Calculated properties

Compound & Space group & Theory & E_form [eV/atom] \\
\hline
Ca4MgPdSi2 & I4/mcm & r2SCAN meta-GGA & -0.55 \\